Ni4YO8 (space group R-3m) | r²SCAN | formation energy from the elements: -1.53 eV/atom
NpNaRbCl5 (space group C2/c) | r2SCAN+U | formation energy from the elements: -2.26 eV/atom
WMo2Te4Se2 (space group P3m1) | r2SCAN+rVV10 | formation energy from the elements: -0.37 eV/atom
In2RuY3 (space group Cmmm) | r²SCAN | formation energy from the elements: -0.53 eV/atom
NaLiMnCl6 (space group P312) | r2SCAN+U | formation energy from the elements: -1.46 eV/atom
Mo5Pt4 (space group I4/mmm) | r²SCAN | formation energy from the elements: -0.21 eV/atom
Y3IrZn2 (space group P4/mmm) | r2SCAN+D3(BJ)-ATM | formation energy from the elements: -0.59 eV/atom
Ta2O5 (space group Cmcm) | r²SCAN | formation energy from the elements: -3.01 eV/atom [experiment: Ta2O5 (phase not stated): formation enthalpy = -486 kcal/mol, or -3.011 eV/atom (298 K)]